Pb2Si3Ge5 [Imm2] by HSE06 hybrid DFT → calculated electronic band gap 0.00 eV